{"compound": "Gd2CF2", "space_group": "P-3m1, No. 164", "method": "r2SCAN", "formation energy [eV/atom]": -2.59}
{"compound": "Ba2AuBi", "space_group": "Fm-3m, No. 225", "method": "r2SCAN", "formation energy [eV/atom]": -1.04}
{"compound": "Cu4Ge11Te13", "space_group": "Cm, No. 8", "method": "r2SCAN", "formation energy [eV/atom]": -0.01}
{"compound": "CuIn4SbS8", "space_group": "R3m, No. 160", "method": "r2SCAN", "formation energy [eV/atom]": -0.61}